First-principles data

[r2SCAN+SOC] TiMo2 (space group I4/mmm): DOS within ~0.4 eV of E_F = 0.861 states/eV per atom
[HSEsol] Fe3Co4NiB4 (space group Cmm2): DOS within ~0.4 eV of E_F = 0.231 states/eV per atom, spin polarisation near the Fermi level = -7.52 %, maximum local spin moment = 2.925 μB
[r2SCAN+SOC] HfGeS (space group P4/nmm) (remark: doubtful): DOS within ~0.4 eV of E_F = 0.093 states/eV per atom
[HSE] Ti3Mn8Ga (space group P3m1), Zr on the Ti site (Zr_{Ti}) (next to 12 Mn and 4 Ti), 1 out of 9 (remark: doubtful: the cells may differ in a second way, such as a distortion that only some of them made, so their differences needn't come from the stated change): DOS within ~0.4 eV of E_F = 0.563 states/eV per atom
[GGA-PBEsol] Sr2Mg4SnGe3 (space group P-4m2), neutral Ge vacancy (5-fold site), 30-atom cell: DOS within ~0.4 eV of E_F = 0.276 states/eV per atom
[GGA-PBEsol] MgMn5SSe5 (space group Cm) (remark: not the ground state): DOS within ~0.4 eV of E_F = 0.507 states/eV per atom, spin polarisation near the Fermi level = -17.80 %, maximum local spin moment = 4.129 μB
[GGA-PBEsol] Ti3TaGe2Si6 (space group C222), neutral Ta on the Ti site (Ta_{Ti}) (next to 4 Ge and 6 Si), periodic cell with 48 atoms: DOS within ~0.4 eV of E_F = 0.279 states/eV per atom
[r2SCAN+D3(BJ)-ATM+SOC] CaScZn4 (space group F-43m), Hg on the Zn site (Hg_{Zn}), 1 out of 16: DOS within ~0.4 eV of E_F = 0.480 states/eV per atom